DFT results

## Ti3MoIr2 in Cmmm
r²SCAN results
unit cell volume (Z = 2): 179.5 Å³
volume per atom: 14.96 Å³

## Na6Si2O7 (sodium pyrosilicate) in P1
DFT-LDA results
unit cell volume (15 atoms): 183.8 Å³